Computed values

compound & space group & functional & result \\
\hline
CdSn$_3$O$_4$ & Pm-3m, cubic & PET-OMat-S (machine-learned potential) & cell volume V (8 atoms) 127.9 Å³; volume per atom 15.98 Å³ \\
YBi(PO4)2 & I-4m2 & DFT-r2SCAN & cell volume V (Z = 2) 300.7 Å³ \\